First-principles data

Tl2S (Fd-3m) was studied in r2SCAN+rVV10, where its total spin moment equals 0.00 μB per formula unit.
W2FeB2 (P4/mbm) was studied in OFR2 (remark: other calculations of this phase find no net moment), where its total spin moment equals 1.85 μB per formula unit.
Al1 Ti1 Zn2 (P4/mmm) was studied in r2SCAN, where its total spin moment equals 0.00 μB per formula unit.
Cl1 Sb2 Se1 (R-3m) was studied in r2SCAN+rVV10, where its total spin moment equals 0.00 μB per formula unit.
Within r2SCAN+U, O24 Ti9 W2 (P2_1) is found to have a total spin moment of 0.00 μB per formula unit.
Au3 Ce1 Pt2 (P6/mmm) was studied in r2SCAN (remark: the magnetic order is undecided), where its total spin moment equals 0.00 μB per formula unit.
Cr1 F7 Rb1 Zr1 (Cmcm) was studied in r2SCAN+U (remark: the magnetic order is undecided), where its total spin moment equals 0.00 μB per formula unit.
rutile cupric fluoride (P4_2/mnm) was studied in PBEsol (remark: not the ground state), where its total spin moment equals 0.00 μB per formula unit.
MgPdBi2 (P4/nmm) was studied in r2SCAN+rVV10, where its total spin moment equals 0.00 μB per formula unit.
Within r2SCAN+rVV10, C2 La1 Li1 O6 (C2/c) is found to have a total spin moment of 0.00 μB per formula unit.
CuSn3Zn2O6 (Cmm2) was studied in rev-vdW-DF2 (remark: another spin order may be lower), where its total spin moment equals 0.97 μB per formula unit.
Ag2 O4 Si1 Zn1 (C222) was studied in r2SCAN, where its total spin moment equals 0.00 μB per formula unit.
Al1 Cs1 Mg1 Te3 (C2/c) was studied in r2SCAN+rVV10, where its total spin moment equals 0.00 μB per formula unit.
LiBe4H5(BH4)4 (P-4) was studied in HSE06, where its total spin moment equals 0.00 μB per formula unit.
cubic antiperovskite Ti3TlN was studied in PBEsol, where its total spin moment equals 0.00 μB per formula unit.
F6 Mo1 Pd2 Tl1 (Fm-3m) was studied in r2SCAN+U, where its total spin moment equals 5.0 μB per formula unit.
Ag1 As1 Mo2 S3 (Pm) was studied in r2SCAN+rVV10, where its total spin moment equals 0.00 μB per formula unit.
Within r2SCAN, Cd1 Ge16 Hf15 (Cm) is found to have a total spin moment of 0.00 μB per formula unit.
Within r2SCAN, Sc6 Se1 Te2 (P-62m) is found to have a total spin moment of 0.00 μB per formula unit.
Within r2SCAN, Ir1 P1 Th1 (P3m1) is found to have a total spin moment of 0.00 μB per formula unit.
Rb3 S6 Sn2 U1 (C2/m) was studied in r2SCAN+rVV10, where its total spin moment equals 0.00 μB per formula unit.
Within r2SCAN, Ga2 N4 Ni1 Zr1 (Pmmm) (remark: the magnetic order is undecided) is found to have a total spin moment of 0.59 μB per formula unit.
Bi1 Lu3 O14 Ti4 (R-3m) was studied in r2SCAN+U, where its total spin moment equals 0.00 μB per formula unit.
Within LDA, D019 Mn3Sn (remark: other calculations of this phase find no net moment) is found to have a total spin moment of 9.31 μB per formula unit.
Within HSE06, Ga1 H1 K1 Sb1 (P6_3mc) is found to have a total spin moment of 0.00 μB per formula unit.
Within r2SCAN, Co1 Os1 U2 (C2) is found to have a total spin moment of 0.00 μB per formula unit.
VO2 (vanadium(IV) oxide) (Fm-3m) was studied in PBEsol (remark: another spin order may be lower), where its total spin moment equals 1.00 μB per formula unit.
Al2O3 (aluminium oxide) (R-3m) was studied in r2SCAN, where its total spin moment equals 0.00 μB per formula unit.
NdAl3(BO3)4 (neodymium aluminium borate) (R32) was studied in HSE06 (remark: 4f moments left out), where its total spin moment equals 0.00 μB per formula unit.
Within r2SCAN, UPt5 (F-43m) (remark: the magnetic order is undecided) is found to have a total spin moment of 1.21 μB per formula unit.
Within r2SCAN, Co4 Zn5 (I4/mmm) is found to have a total spin moment of 0.00 μB per formula unit.
Zr2OSe3 (Pnma) was studied in r2SCAN+rVV10, where its total spin moment equals 0.00 μB per formula unit.